At the r²SCAN+U level, NiTeO3 (R-3) shows a total magnetic moment per formula unit of 0.00 μB.

According to r²SCAN, barium ditelluride (BaTe₂) (I4/mcm) has a total spin moment per formula unit of 0.00 μB.

According to r²SCAN+rVV10, La₃AsTe₃ (P2₁3) has a total magnetic moment of 0.00 μB/formula unit.

At the r²SCAN level, CoNi₄Cu₅ (C2/m) shows a net moment per formula unit of 3.74 μB.

According to r²SCAN, MgZn₃O₄ (Cm) has a total magnetic moment per formula unit of 0.00 μ_B.

According to GGA-PBE, yttrium trihydroxide (Y(OH)₃) (R3c) has a net magnetic moment of 0.00 μB/formula unit.

According to r²SCAN+U, AgNi₂F₆ (P2₁/c) has a net magnetic moment of 0.00 μB/formula unit.

At the r²SCAN level, NdPt₂B (P6₂22) (remark: 4f moments left out) shows a net magnetic moment of 0.00 μB/formula unit.